CuGaW2O6 [No. 146] was studied in HSEsol+SOC, where its conventional cell volume (hexagonal axes) equals 307.5 Å³ and its number of atoms in the cell equals 30.
HfSiGeO6 [No. 3] was studied in DFT (PBE), where its cell volume (Z = 1) equals 165.2 Å³.
ZrSn2TiTe8 [No. 12] was studied in rev-vdW-DF2, where its unit-cell volume equals 746.9 Å³, its number of formula units Z equals 2 and its volume per atom equals 31.12 Å³.
Mg5CdO6 [No. 12] was studied in MACE-MPA-0+D3(BJ) (machine-learned potential), where its conventional cell volume (Z = 2) equals 240.7 Å³.
Ir2Rh [No. 71] was studied in HSE06 hybrid DFT, where its conventional cell volume equals 82.71 Å³ and its number of formula units Z equals 2.
Within SOGGA, Ti2Mo [No. 69] is found to have a conventional cell volume (Z = 4) of 190.4 Å³.
Within r2SCAN+U, SrW8O24 [No. 121] is found to have a volume of the conventional unit cell of 896.9 Å³, a number of atoms in the cell of 66 and a volume per atom of 13.59 Å³.
HfTi2TaSi8 [No. 6] was studied in DFT (PBEsol), where its unit-cell volume (Z = 1) equals 175.8 Å³.
Zr4Al2CN [No. 164] was studied in DFT-LDA, where its volume of the unit cell equals 129.6 Å³, its number of formula units Z equals 1 and its volume per atom equals 16.20 Å³.
Within DFT-LDA, Y2O3 [Pbcn] is found to have a conventional cell volume of 268.4 Å³ and a number of formula units Z of 4.
Within DFT-LDA, H4NF [P63mc] is found to have a cell volume V of 112.8 Å³, a number of atoms in the cell of 12 and a volume per atom of 9.398 Å³.
ThTaN3 [No. 161] was studied in r2SCAN meta-GGA, where its unit cell volume (hexagonal axes) equals 397.8 Å³ and its number of atoms in the cell equals 30.
Within AM05, Li2Al2Se3Te [C2] is found to have a conventional cell volume of 398.0 Å³, a number of atoms in the cell of 16 and a volume per atom of 24.87 Å³.
Within r2SCAN+U, MnZrV2O8 [No. 119] is found to have a volume of the conventional unit cell (Z = 2) of 287.5 Å³ and a volume per atom of 11.98 Å³.
V3Ru [No. 71] was studied in SevenNet-l3i5 (machine-learned potential), where its cell volume (Z = 2) equals 108.5 Å³ and its volume per atom equals 13.56 Å³.
Ta2Rh2In [No. 139] was studied in r2SCAN+D3(BJ)-ATM, where its conventional cell volume (Z = 2) equals 167.4 Å³.